{"compound": "Lu3AlO6", "space_group": "Cmc2_1", "method": "DFT-r2SCAN", "largest linear electro-optic coefficient [pm/V]": 1.14, "maximum n³r [pm/V]": 8.42, "largest electro-optic n³r normalised to the permittivity along the field [pm/V]": 0.64}
{"compound": "Ga2TiO5", "space_group": "P2_1", "method": "DFT-r2SCAN", "largest linear electro-optic coefficient [pm/V]": 1.46, "maximum n³r [pm/V]": 13.1, "largest electro-optic n³r normalised to the permittivity along the field [pm/V]": 0.84}
{"compound": "Ga7Te10", "space_group": "R32", "method": "r2SCAN and r2SCAN+rVV10", "largest linear electro-optic coefficient [pm/V]": 1.96, "maximum n³r [pm/V]": 51.2, "largest electro-optic n³r normalised to the permittivity along the field [pm/V]": 4.60}
{"compound": "Sn3GeS4", "space_group": "Pm", "method": "r2SCAN and r2SCAN+rVV10", "largest linear electro-optic coefficient [pm/V]": 2.81, "maximum n³r [pm/V]": 123, "largest electro-optic n³r normalised to the permittivity along the field [pm/V]": 4.54}
{"compound": "K2CaZr(C2O4)4·8H2O", "space_group": "I-4", "method": "r2SCAN and r2SCAN+rVV10", "largest linear electro-optic coefficient [pm/V]": 0.65, "maximum n³r [pm/V]": 2.41, "largest electro-optic n³r normalised to the permittivity along the field [pm/V]": 0.48}
{"compound": "ZnGe(SO4)3", "space_group": "R3c", "method": "DFT-r2SCAN", "largest linear electro-optic coefficient [pm/V]": 0.62, "maximum n³r [pm/V]": 2.76, "largest electro-optic n³r normalised to the permittivity along the field [pm/V]": 0.37}